Computed values

Crystal  Space group  System  Method  Remark  Result
orthorhombic ordered CaPb2TeSe1.5S0.5  Pmmm  -  r2SCAN-L  doubtful: it includes the strain energy of another functional's geometry  energy of mixing from Ca2Pb4Te3Se3 and Ca2Pb4Se3S3 in the Pmmm structure 4.709 meV/atom
triclinic C2H10Ga2Ge4N2O12  P-1  (1-20) surface plane, terminated by 2 O over 2 H, from the bulk band edges  r2SCAN+rVV10  -  surface ionization energy 7.7 eV
rock-salt plutonium arsenide  -  -  r2SCAN+rVV10  -  electrons per atom (filled shells, Pu 6d) 2.2; electrons per atom (filled shells, Pu 5f) 5.2; band centre from the Fermi level (filled shells, Pu 5f) -1.06 eV; electrons per atom (filled shells, As 4s) 1.4; band centre from the Fermi level (filled shells, As 4s) -10.25 eV; electrons per atom (filled shells, As 4p) 3.5
orthorhombic boron  Pnnm  -  DFT (r2SCAN)  -  specific heat at 300 K 1.06 J/(g K)
tetragonal Ta2Nb2Ru  I4/mmm  (110) surface plane, 9.0 Å thick  SevenNet-l3i5 (machine-learned potential)  -  surface energy 2.0 J/m2
monoclinic Y4In2O  P21/m  -  DFT (r2SCAN)  -  field gradient Vzz (O) -0.30 ×10²¹ V/m²; field gradient's asymmetry (O) 0.22; quadrupole coupling size (O) 0.183 MHz; highest NQR line (O) 0.055 MHz
hexagonal ScTlSe2  P63/mmc  -  MN15-L  -  calculated band gap 0.8 eV
tetragonal ordered InAs0.875Sb0.125  P-4m2  +2.4% (001) biaxial strain  DFT (r2SCAN)  -  volume 30 Å³/atom